DFT results

KF·2H2O in Pmc21, #26, H vacancy, 2b site (0.5, 0.27, 0.71); r²SCAN+rVV10 with HSE06 band edges; ZPL energy for electron capture by the 0 charge state 3.89 eV; reorganisation energy λ for electron capture by a centre of charge 0 1.71 eV; avg. phonon energy (e⁻ capture at q = 0) 103 meV; classical NMP barrier (e⁻ capture, initial charge state 0) 0.69 eV; PL band maximum ħω_max for radiative capture of a CBM electron in charge state 0 2.18 eV; emission linewidth at 300 K for electron capture by the 0 charge state 1.01 eV
HfLi2F6 in P-31m, #162, S dopant on a F site; r²SCAN with HSE06 band edges (remark: further charges may be stable); zero-phonon line for hole capture in charge state -1 5.21 eV; structural relaxation energy after a defect of charge -1 captures a hole 1.59 eV; mean phonon energy Eph for capture of a hole by the -1 charge state 51 meV; lower-bound Huang-Rhys factor for capture of a hole by the defect with charge -1 30.9; ΔEb (classical, nonradiative hole capture, q = -1) 2.07 eV; PL peak position for radiative hole capture by the -1 charge state 3.63 eV
Sc2CF2 in P-3m1, #164, Sc self-interstitial; r²SCAN+rVV10 with HSE06 band edges (remark: further charges may be stable); zero-phonon line for hole capture in charge state +2 1.13 eV; structural relaxation energy after a defect of charge +2 captures a hole 0.44 eV; mean phonon energy Eph for capture of a hole by the +2 charge state 52 meV; lower-bound Huang-Rhys factor for capture of a hole by the defect with charge +2 8.4; ΔEb (classical, nonradiative hole capture, q = +2) 0.27 eV; PL peak position for radiative hole capture by the +2 charge state 0.69 eV
BaSr2As2O8 in R-3m, #166, O vacancy, 18h site at (0.16, 0.84, 0.56); r²SCAN with HSE06 band edges (remark: further charges may be stable; The perfect crystal gains by a distortion that a defect or a carrier set off in another calculation, so it is probably unstable at 0 K, and these numbers are for the undistorted form); ZPL energy for electron capture by the +2 charge state 3.37 eV; reorganisation energy λ for electron capture by a centre of charge +2 2.84 eV; avg. phonon energy (e⁻ capture at q = +2) 27 meV; Huang–Rhys factor (lower bound) for electron capture in the +2 charge state 106.4; classical NMP barrier (e⁻ capture, initial charge state +2) 0.02 eV